* Zr2PtNi3Si4 (P-4m2): vdW-DF2 unit cell volume 153.3 Å³, number of atoms in the cell 10
* HfPd<sub>14</sub>Zn (P4/mmm): r2SCAN meta-GGA unit cell volume (Z = 1) 241.3 Å³
* half-Heusler HfCoSb: r2SCAN meta-GGA conventional cell volume 218.3 Å³, number of atoms in the cell 12
* Ag<sub>2</sub>HgGeS<sub>2</sub>Te<sub>2</sub> (Fmm2): SOGGA cell volume 840.7 Å³, number of formula units Z 4, volume per atom 26.27 Å³
* Zr<sub>5</sub>GaCdIn (Ima2): PET-OMat-S (machine-learned potential) conventional cell volume 697.2 Å³, number of atoms in the cell 32, volume per atom 21.79 Å³
* olivine CoPO<sub>4</sub>: r2SCAN+U unit cell volume (Z = 4) 267.8 Å³
* InScAu<sub>2</sub>Si<sub>2</sub> (P-6m2): r2SCAN meta-GGA volume of the conventional unit cell 109.9 Å³, number of formula units Z 1
* rock-salt TiN: DFT-LDA unit cell volume (8 atoms) 72.72 Å³, volume per atom 9.091 Å³
* KPrH2 (P-3m1): r2SCAN meta-GGA (remark: doubtful) unit cell volume (Z = 1) 77.45 Å³
* ScAu<sub>2</sub> (I4/mmm): PBE0 volume of the conventional unit cell (Z = 2) 109.9 Å³, volume per atom 18.32 Å³
* 4H-GaSe: PBEsol+D3(BJ) unit-cell volume 370.9 Å³, number of formula units Z 8
* PbSrSn<sub>2</sub>O<sub>6</sub> (P4/mmm): DFT (PBEsol) conventional cell volume 134.8 Å³, number of atoms in the cell 10
* Ca<sub>2</sub>Pt<sub>5</sub>Be<sub>4</sub> (Fmmm): r2SCAN meta-GGA volume of the conventional unit cell 688.6 Å³, number of atoms in the cell 44, volume per atom 15.65 Å³
* Ba2Bi2Nb3O12 (I4/mmm): r2SCAN meta-GGA unit cell volume 530.9 Å³, number of atoms in the cell 38, volume per atom 13.97 Å³
* ZnAsS (Pmn2<sub>1</sub>): r2SCAN+rVV10 volume of the conventional unit cell (Z = 2) 111.5 Å³
* Sr2AcPaN4 (P2/m): r2SCAN meta-GGA unit cell volume (8 atoms) 147.5 Å³
* TiNbS (P4/nmm): GFN1-xTB (tight binding) (remark: doubtful: it relaxed to a cell whose proportions differ from the given one's by over 8%) unit-cell volume 93.14 Å³, number of formula units Z 2, volume per atom 15.52 Å³
* Ca<sub>3</sub>NGe (Pm-3m): DFT (PBEsol) unit-cell volume 108.0 Å³, number of formula units Z 1
* KCd<sub>4</sub>P<sub>3</sub> (R-3m): PET-OMAD-S (machine-learned potential) unit-cell volume (hexagonal axes, 24 atoms) 570.5 Å³
* TlCl<sub>3</sub> (C2/m): r2SCAN+rVV10 cell volume (Z = 4) 442.6 Å³
* Li2TaNbO6 (C2): r2SCAN meta-GGA cell volume 239.1 Å³, number of atoms in the cell 20
* MoIrB<sub>2</sub> (Imm2): r2SCAN+rVV10 unit cell volume 85.36 Å³, number of atoms in the cell 8
* CaPt<sub>2</sub>O<sub>4</sub> (P4<sub>2</sub>/mmc): DFT (PBEsol) unit cell volume 181.7 Å³, number of formula units Z 2
* GaVO4 (C2221): r2SCAN+U volume of the unit cell (24 atoms) 435.6 Å³